Calculated properties

Within r²SCAN, terbium sulfide (Tb5S7) (C2/m, monoclinic) (remark: metallic, and in good metals electrons carry most of the heat) is found to have a Pugh's ratio B/G of 2.02, a v_l of 4.77 km s⁻¹, a shear-wave speed c_s of 2.60 km s⁻¹, a mean sound velocity v_m of 2.90 km s⁻¹, a Debye temperature T_D of 303 K and a minimum phonon thermal conductivity of 0.68 W/(m·K).
a tetragonal AgAlSe2 (101)/cubic NbRuSb (100) heterostructure was studied in r2SCAN+rVV10 with HSE06 band edges, where its E_v(film) - E_v(substrate) equals -0.69 eV and its E_c(film) - E_c(substrate) equals 0.63 eV.
Within r²SCAN, Sc2TeSe (P-6m2) (+4.5% uniaxial strain along [0001], other dimensions held) is found to have an ab-plane electron-phonon resistivity at 300 K of 70.16 μΩ-cm, a phonon-limited electrical resistivity ρ_c at 300 K of 57.00 μΩ-cm, a λ_e-ph of 0.384 and an electron MFP at 300 K of 3.591 nm.
Within r²SCAN, SrMgRhZn2 intermetallic (P4/mmm, tetragonal) is found to have a bulk modulus of 62 GPa.